First-principles data

| Crystal | Symmetry | Theory | Cell volume V [Å³] | Number of atoms in the cell |
|---|---|---|---|---|
| LaCuZnP2 | P21/c | GGA-PBE | 389.0 | 20 |